| Formula | Space group | Theory | Remark | Result |
|---|---|---|---|---|
| FNbO$_2$ | P3m1, no. 156 | r2SCAN | - | magnetic moment 0.00 μB/formula unit |
| BeBiLi | P6$_3$mc, no. 186 | r²SCAN+rVV10 | - | total magnetic moment 0.00 μB/formula unit |
| MnPt | Pmma | r2SCAN | not the ground state; doubtful | magnetic moment 4.58 μB/formula unit |
| AsCsO$_3$ | P2$_1$/c, no. 14 | r²SCAN+rVV10 | - | net magnetic moment 0.00 μB/formula unit |
| S$_2$ScTl | P6$_3$/mmc, no. 194 | r2SCAN | - | magnetic moment 0.00 μB per formula unit |
| O$_4$TiV | P2$_1$2$_1$2$_1$, no. 19 | BEEF-vdW | - | net magnetic moment 1.00 μB/formula unit |
| BaGaPd$_2$ | Pmmn, no. 59 | r2SCAN | - | net magnetic moment 0.00 μB per formula unit |
| B2 CdTm | - | PBEsol | other calculations of this phase find no net moment | total spin moment 1.27 μB per formula unit |